DFT-r2SCAN predicts that AgMgF5 [#11] has a volume of the conventional unit cell (14 atoms) of 200.1 Å³. DFT-r2SCAN gives Na2MnInS4 [#10] a volume of the conventional unit cell (Z = 1) of 158.5 Å³ and a volume per atom of 19.81 Å³. PBE+D3 predicts that SiO2 [#70] has a volume of the conventional unit cell of 662.9 Å³, a number of atoms in the cell of 48 and a volume per atom of 13.81 Å³. PBE+U gives Tl6MnGe2F18 [#164] a unit cell volume (Z = 1) of 538.4 Å³.